Calculated properties

ordered Mg2Sn0.5Ge0.5 [#123] was studied in DFT (r2SCAN), where its ΔE_hull equals 17 meV per atom, its crystal binding energy relative to isolated atoms equals 2.62 eV per atom, its calculated density equals 3.38 g/cm^3 and its formation energy E_f calculated with spin–orbit coupling (SOC) equals -0.289 eV per atom.
Within Boltzmann equation in r2SCAN+rVV10, SbAs3O6 [#4] (remark: relaxed again to a b axis 8% shorter than its try's) is found to have a relative coherence contribution to the lattice thermal conductivity at 300 K (BTE, r2SCAN) of 16.44 % and an average relative linewidth ⟨Γ/ω⟩ at 300 K from the r2SCAN phonon Boltzmann equation of 3.84 %.
Within DFT (r2SCAN), ZnPt3Y2 [#194] is found to have a volume-normalized absorption cross section of a small nanosphere in water (400–700 nm) of 14 μm²/μm³ and a volume-normalized absorption cross section of a small nanosphere in water (700–1350 nm) of 5.4 μm²/μm³.
Within DFT (r2SCAN), Co3Fe2Mn [#123] is found to have a formation energy of -0.23 eV per atom.
Within DFT (r2SCAN), Rh2Sm2Na [#71] is found to have a calculated density of 7.90 g/cm^3, an E_compound − E_competing phases of 174 meV per atom and a total density of states (TDOS) at E_F of 0.37 per eV per atom.
CuK4CsO2Se [#123] (uniaxially strained by +1.5% along [001], zero transverse strain) was studied in r2SCAN+D3(BJ)-ATM, where its energy relative to the unstrained structure equals 1.237 meV per atom and its uniaxial stress σ (positive in tension) equals 0.897 GPa.
Sc6Bi3As2Te [C2/m] was studied in DFT (r2SCAN), where its volume-normalized absorption cross section of a small nanosphere in water (400–700 nm) equals 11 μm²/μm³ and its volume-normalized absorption cross section of a small nanosphere in water (700–1350 nm) equals 5.3 μm²/μm³.
a film of KBr(100) on Rb2S(111) was studied in r2SCAN+rVV10, where its separation work equals 0.23 J/m², its shortest nearest-neighbor distance across the interface equals 3.29 Å and its interfacial dipole equals 1.04 eV.
Sn2InRh3Y3 [#38] was studied in DFT (r2SCAN), where its bulk resistivity times mean free path along the axis where the product is largest equals 21.8 ×10⁻¹⁶ Ω m².
Within r2SCAN with HSE06 band edges, a N interstitial in calcium thiocyanate [#15] is found to have a zero-phonon line for electron capture in charge state 0 of 2.30 eV, a structural relaxation energy after a defect of charge 0 captures an electron of 0.56 eV, an average phonon energy for electron capture in charge state 0 of 75 meV, a lower bound on the Huang–Rhys factor S for electron capture in charge state 0 of 7.4, a classical barrier for electron capture by multiphonon emission at a center of charge 0 of 1.38 eV and a luminescence peak if a centre of charge 0 captures an electron radiatively of 1.75 eV.
Within r2SCAN+rVV10 with HSE06 band edges, antisite Se on the S sublattice in ordered SrSe0.2S0.8 [#12] (crystallographic site 4i, (x, y, z) = (0.4, 0, 0.1)) is found to have a donor level (+/0) above E_v of 0.05 eV and a donor ionization energy (+/0) of 3.24 eV.
A neutral Hf vacancy (site 1 of 3) in Ti2Hf5C7 [#12] (42 atoms per supercell, pure elements as reference) was studied in DFT (r2SCAN), where its defect formation enthalpy ΔH_f equals 9.71 eV.
TlSn2(PO4)3 [R-3c] was studied in r2SCAN shifted to the HSE06 gap, where its static index of refraction (electronic only) equals 1.70, its high-frequency dielectric constant equals 2.88, its real refractive index (589 nm) equals 1.72, its Δn(λ → ∞) equals 0.025, its birefringence Δn at 589 nm equals 0.026 and its Abbe number V_d equals 51.
Si-site B paired with Hf-site Y in zircon-type hafnium orthosilicate was studied in PBE0, where its acceptor ionization energy (0/-) equals 1.94 eV and its double acceptor level (-/2-) above E_v equals 2.00 eV.
As vacancy in BaAsSe3 [P21/c] (in the growth that favours it most) was studied in r2SCAN+rVV10 with HSE06 band edges (remark: further charges may be stable), where its formation energy at the VBM for charge state +3 equals 0.17 eV, its formation energy at the VBM for charge state +1 equals -0.13 eV, its formation energy at the VBM for charge state 0 equals 1.31 eV and its formation energy at the VBM for charge state -1 equals 2.70 eV.
Within DFT (r2SCAN), AuFe2 [#129] is found to have a largest atomic magnetic moment of 3.13 μB, a J_s of 1.62 T, a magnitude of the spin polarization at the Fermi level of 51 % and an energy change from FM to the most stable non-FM ordering of 8 meV per magnetic atom.
Within DFT (r2SCAN), Ga9ZrSc2 [#123] is found to have an ε_2 at 0.5 eV excluding the intraband (Drude) term of 73, an ε_2 at 0.75 eV excluding the intraband (Drude) term of 29, an ε_2 at 1 eV excluding the intraband (Drude) term of 21, an ε_2 at 1.25 eV excluding the intraband (Drude) term of 22, an ε_2 at 1.5 eV excluding the intraband (Drude) term of 28 and an ε_2 at 2 eV excluding the intraband (Drude) term of 31.
Ni2Fe7 [#164] was studied in r2SCAN + SOC, where its MAE density equals 0.071 MJ/m³, its E_MAE equals 0.0051 meV per magnetic atom, its magnetocrystalline anisotropy field μ₀H_A equals 0.075 T, its magnetic hardness parameter κ equals 0.13, its BH_max limit equals 137 kJ/m³ and its magnetization due to electron spin equals 2.38 T.
Sn2LiI5 [#5] (uniaxially strained by +2% along [100], zero transverse strain) was studied in hybrid DFT (HSE06), where its theoretical E_gap equals 1.77 eV.
hafnium indium carbide MAX phase was studied in DFT (r2SCAN), where its cohesive energy per atom equals 6.55 eV per atom.
Within r2SCAN + SOC, p-type carriers in AuSiP [#160] (remark: The undoped crystal's own electrons and holes change the coefficient by 10 μV/K or more up to 10¹⁹ per cm³ at 900 K, and the second set's often at heavier doping and lower temperature too. Those values hang on the gap, and on giving electrons and holes the same relaxation time. r2SCAN usually makes a gap too narrow. HSE06 gives these bands a gap of 1.34 eV) is found to have a Seebeck coefficient (1e+18 cm⁻³ doping, 600 K) of 801 μV K⁻¹, a Seebeck coefficient (1e+19 cm⁻³ doping, 600 K) of 603 μV K⁻¹, a Seebeck coefficient (1e+20 cm⁻³ doping, 600 K) of 405 μV K⁻¹ and a Seebeck coefficient (1e+21 cm⁻³ doping, 600 K) of 210 μV K⁻¹.
Within DFT (r2SCAN), Cu3GeSeS3 [#8] is found to have a Cu 3d PDOS per atom integrated over occupied states of 9.7, a Cu 3d-band center vs. E_F (occupied states) of -2.21 eV, a Ge 4s PDOS per atom integrated over occupied states of 1.3, a Ge 4s-band center vs. E_F (occupied states) of -10.29 eV, a Ge 4p PDOS per atom integrated over occupied states of 2.2 and a Se 4p PDOS per atom integrated over occupied states of 4.6.
Cd3BeTe4 [I-42m] was studied in r2SCAN and r2SCAN+rVV10 (remark: signs depend on the cell's orientation), where its r41^ion equals 0.77 pm/V and its r63^ion equals 0.80 pm/V.
PtKRbC2 [#156] was studied in DFT (r2SCAN), where its magnitude of C_Q(K) equals 3.78 MHz and its highest pure quadrupole resonance frequency of potassium equals 1.89 MHz.
MnZn3O4 [#215] was studied in r2SCAN+U, where its formation energy equals -1.75 eV per atom.
Within DFT (r2SCAN), Ni14PdPt [Amm2] is found to have a Pd-site V_zz of -3.29 ×10²¹ V/m², a magnitude of C_Q(Pd) of 52.5 MHz and a highest pure quadrupole resonance frequency of palladium of 15.6 MHz.
Within PBE+D3, CuSiO3·H2O dioptase is found to have an incompressibility of 90 GPa.
Nb3Ta2C4 [#12] was studied in DFT (r2SCAN), where its bulk resistivity times mean free path along the axis where the product is largest equals 23.0 ×10⁻¹⁶ Ω m².
AlPtBa [#62] was studied in DFT (r2SCAN), where its bulk resistivity times mean free path along the axis where the product is largest equals 32.8 ×10⁻¹⁶ Ω m².
Within hybrid DFT (HSE06), PdNiMgO4 [#74] is found to have a theoretical E_gap of 1.43 eV.
Ga2Se3 [C2/m] was studied in r2SCAN+rVV10, where its effective hole mass for density of states calculations equals 3.2 m_0, its hole effective density of states (Nv) at 300 K equals 1.5e+20 per cm³ and its energy spacing of the two uppermost valence bands equals 0.07 eV.
Within DFT (r2SCAN), a (001) slab of BiPbNb4Ta19 [#99] is found to have an E_surf of 0.17 J/m².